Calculated properties

| crystal | space group | case | functional | remark | result |
|---|---|---|---|---|---|
| Th2NiC2 | #139 | - | PBEsol | - | temperature coefficient of the phonon-limited resistivity at 300 K 0.44 % per K |
| zinc silicate-II(110) slab | - | slab thickness = 9.9 Å | PBEsol | - | valence band maximum below the vacuum level 7.73 eV |
| Cd2ZnTe3 | #119 | - | Stillinger-Weber (force field) | - | average volume per atom 32.0 Å3/atom |
| K3Mn2Cl7 | #139 | - | r2SCAN+U | - | maximum atomic magnetic moment μ_max 4.43 μB; spontaneous magnetization 0.00 T; magnetic energy difference ΔE = E_other − E_FM (lowest-energy other order) -37 meV per magnetic atom |
| FeBi2Se4 | #166 | 2D sheet, 1L nanosheet | LDA | - | energy of cleavage 0.28 J m⁻² |
| CeCo2Ge2 | #139 | - | PBE | - | density 8.08 g/cc; E_hull (compound itself excluded from the hull) -48 meV/atom; E_coh 4.95 eV per atom; total density of states (TDOS) at E_F 1.19 per eV per atom |
| Al6InGeP6As2 | #1 | middle dopant pair | PBE0 | doubtful | total magnetic moment per cell 0.002 μB |
| Nb6PtAl | Pm-3 | - | r²SCAN | - | density 9.34 g/cc; E_coh 6.34 eV per atom; total density of states (TDOS) at E_F 1.33 per eV per atom |